Simulation summary

When CaPtBN in P4/nmm is calculated with DFT-PBEsol, the cell volume (8 atoms) is 106.9 Å³.

We ran DFT-PBEsol on AgGaSn in I4mm and found that its cell volume is 120.3 Å³ and its number of atoms in the cell is 6.